Simulation summary

r²SCAN+D3(BJ) gives C2ClNO (space group P-1) (at 6 GPa) a first-shell Cl bond distance (max.) of 1.712 Å and a dilatation ΔV/V of -24.88 %.